First-principles data

Within r²SCAN, monoclinic KLiBe$_{2}$F$_{6}$ (C2/c) is found to have a formation energy per atom of -3.37 eV atom⁻¹.